Simulation summary

C7H7CeN2O8 (P-1) was studied in r2SCAN+rVV10 shifted to the HSE06 gap, where its theoretical absorption threshold measured from the band-gap energy equals 0.02 eV, its direct absorption edge (α = 10 μm⁻¹) equals 2.28 eV, its absorption coefficient at 589 nm from direct transitions equals 0.00 per μm and its theoretical maximum power conversion efficiency of a 0.5 μm thick solar cell from direct absorption equals 12.0 %.

Within r2SCAN+rVV10 shifted to the HSE06 gap, C7H8Cl3N4ORe (P-1) is found to have a theoretical absorption threshold measured from the band-gap energy of 0.05 eV, a direct absorption edge (α = 10 μm⁻¹) of 4.25 eV, an absorption coefficient at 589 nm from direct transitions of 0.00 per μm and a theoretical maximum power conversion efficiency of a 0.5 μm thick solar cell from direct absorption of 5.2 %.

AuCaLaTe3 (Cmcm) was studied in r2SCAN+rVV10 shifted to the HSE06 gap, where its theoretical absorption threshold measured from the band-gap energy equals 0.42 eV, its direct absorption edge (α = 10 μm⁻¹) equals 2.40 eV, its absorption coefficient at 589 nm from direct transitions equals 4.8 per μm and its theoretical maximum power conversion efficiency of a 0.5 μm thick solar cell from direct absorption equals 22.3 %.

C8H14Cl2Cu2N4S2 (P21/c) was studied in r2SCAN+rVV10 shifted to the HSE06 gap, where its theoretical absorption threshold measured from the band-gap energy equals 0.00 eV, its direct absorption edge (α = 10 μm⁻¹) equals 2.59 eV, its absorption coefficient at 589 nm from direct transitions equals 0.00 per μm and its theoretical maximum power conversion efficiency of a 0.5 μm thick solar cell from direct absorption equals 8.9 %.

Within r2SCAN shifted to the HSE06 gap, AsLaOZn (R-3m) is found to have a theoretical absorption threshold measured from the band-gap energy of 0.58 eV, a direct absorption edge (α = 10 μm⁻¹) of 2.67 eV, an absorption coefficient at 589 nm from direct transitions of 0.50 per μm and a theoretical maximum power conversion efficiency of a 0.5 μm thick solar cell from direct absorption of 14.3 %.

As2BaCd2S6 (Cmce) was studied in r2SCAN+rVV10 shifted to the HSE06 gap, where its theoretical absorption threshold measured from the band-gap energy equals 0.34 eV, its direct absorption edge (α = 10 μm⁻¹) equals 3.44 eV, its absorption coefficient at 589 nm from direct transitions equals 0.00 per μm and its theoretical maximum power conversion efficiency of a 0.5 μm thick solar cell from direct absorption equals 6.3 %.

Within r2SCAN+rVV10 shifted to the HSE06 gap, Br2Cl4CuRb2 (I4/mmm) is found to have a theoretical absorption threshold measured from the band-gap energy of 0.51 eV, a direct absorption edge (α = 10 μm⁻¹) of 3.21 eV, an absorption coefficient at 589 nm from direct transitions of 0.29 per μm and a theoretical maximum power conversion efficiency of a 0.5 μm thick solar cell from direct absorption of 11.7 %.

Within r2SCAN+rVV10 shifted to the HSE06 gap, KTl2BS3 (P21/m) is found to have a theoretical absorption threshold measured from the band-gap energy of 0.51 eV, a direct absorption edge (α = 10 μm⁻¹) of 2.82 eV, an absorption coefficient at 589 nm from direct transitions of 0.075 per μm and a theoretical maximum power conversion efficiency of a 0.5 μm thick solar cell from direct absorption of 12.1 %.